## Ni4Rh [I4/m, #87]
DFT-r2SCAN results
remark: metallic, and in good metals electrons carry most of the heat
bulk modulus divided by modulus of rigidity: 2.17
longitudinal sound velocity: 6.05 km/s
speed of sound (transverse waves): 3.23 km/s
Debye velocity: 3.61 km/s
Debye temp.: 479 K
κL,min: 1.4 W/mK